First-principles data

formula	theory	remark	vibrational entropy at 300 K [k_B per atom]	zero-point energy [meV/atom]
amorphous 67.4HfO$_2$–13.4La$_2$O$_3$–16.3SiO$_2$–2.9Al$_2$O$_3$ (mol%)	r2SCAN+rVV10	a learned potential made the glass	2.48	70.0
amorphous 37.9In$_2$O$_3$–33.1ZnO–29SnO$_2$ (mol%)	r2SCAN+rVV10	a learned potential made the glass	2.67	61.3
amorphous 44.4ZnO–38.6SnO$_2$–17In$_2$O$_3$ (mol%)	r2SCAN+rVV10	a learned potential made the glass	2.63	62.2
amorphous 54.6ZrO$_2$–36.1TiO$_2$–9.3Bi$_2$O$_3$ (mol%)	r2SCAN+rVV10	a learned potential made the glass	2.38	67.3
amorphous Sb31Se69	r2SCAN+rVV10	-	5.41	22.0
amorphous 45ZrO$_2$–36HfO$_2$–19MgO (mol%)	r2SCAN+rVV10	a learned potential made the glass	2.30	68.2
amorphous 54.8SnO$_2$–37.6ZnO–7.5In$_2$O$_3$ (mol%)	r2SCAN+rVV10	a learned potential made the glass	2.54	64.3
amorphous Ni80Pd20	DFT-r2SCAN	a learned potential made the glass	3.90	33.2
amorphous 30.2SiO$_2$–11.7Al$_2$O$_3$–58.1TeO$_2$ (mol%)	r2SCAN+rVV10	a learned potential made the glass	2.36	79.1
amorphous Ge$_{34}$Ga$_{20}$Te$_{30}$Se$_{16}$	r2SCAN+rVV10	a learned potential made the glass	4.94	25.0
amorphous 52.7La$_2$O$_3$–39.7HfO$_2$–7.6ZrO$_2$ (mol%)	r2SCAN+rVV10	a learned potential made the glass	2.97	54.1
amorphous W$_{68}$Zr$_{32}$	DFT-r2SCAN	a learned potential made the glass	4.64	25.2
amorphous Fe83P12Mo5	DFT-r2SCAN	a learned potential made the glass	3.49	38.4
amorphous B54N46 at 2.151 g/cm³	r2SCAN+rVV10	a learned potential made the glass	0.894	143
amorphous 78SiO$_2$–22B$_2$O$_3$ (mol%)	r2SCAN+rVV10	a learned potential made the glass	1.68	113
amorphous Hf$_{0.58}$Sr$_{0.42}$O$_{0.874}$N$_{0.471}$	r2SCAN+rVV10	a learned potential made the glass	2.87	59.1
amorphous Ni$_{55}$Mo$_{45}$	DFT-r2SCAN	a learned potential made the glass	3.81	33.9
amorphous Ti63Si24La13 oxide	r2SCAN+rVV10	a learned potential made the glass	2.09	79.7
amorphous 71Nb$_2$O$_5$–29Bi$_2$O$_3$ (mol%)	r2SCAN+rVV10	a learned potential made the glass	2.66	66.4
amorphous W52Ni37Al11	DFT-r2SCAN	a learned potential made the glass; some cells are partly ordered	4.01	33.0
amorphous W$_{50}$Ni$_{25}$P$_{25}$	DFT-r2SCAN	a learned potential made the glass	3.80	37.0
amorphous Al72Zr28 oxide	r2SCAN+rVV10	a learned potential made the glass	1.77	84.3
amorphous Hf46Zr34Mg12Sr8 oxynitride with 6% N	r2SCAN+rVV10	a learned potential made the glass	2.41	66.6
amorphous 55.1ZnO–25.4Ga$_2$O$_3$–19.6In$_2$O$_3$ (mol%)	r2SCAN+rVV10	a learned potential made the glass	2.63	63.0